| Formula | Symmetry | Case | Method | Remark | Result |
|---|---|---|---|---|---|
| CaCu2Ga4Pd | #166 | - | r2SCAN | - | reflectivity (450 nm) 46 %; reflectivity (550 nm) 54 %; reflectivity (633 nm) 64 %; reflectivity (650 nm) 65 % |
| amorphous 34.7TiO2-15.6Nb2O5-27.7ZrO2-22SiO2 (mol%) | - | - | r2SCAN+rVV10 | a learned potential made the glass | harmonic vibrational heat capacity per unit mass at 500 K 0.669 kJ/(kg K); harmonic vibrational heat capacity per unit mass at 600 K 0.697 kJ/(kg K) |
| oxide argyrodite BrLi6O5P | - | electron transport | r2SCAN with spin–orbit coupling | - | Seebeck coefficient at 300 K and a carrier concentration of 1e+18 cm⁻³ -416 uV/K; Seebeck coefficient at 300 K and a carrier concentration of 1e+19 cm⁻³ -224 uV/K; Seebeck coefficient at 300 K and a carrier concentration of 1e+20 cm⁻³ -75 uV/K |
| hexagonal YCu5(0001)/α-Mg3Sb2(01-11) contact, fit 2 | - | - | r2SCAN+rVV10 with HSE06 band edges | this method failed a lab check: a barrier's change between two metals on one substrate | Ec − EF at the interface 0.539 eV; EF − Ev at the interface -0.0211 eV |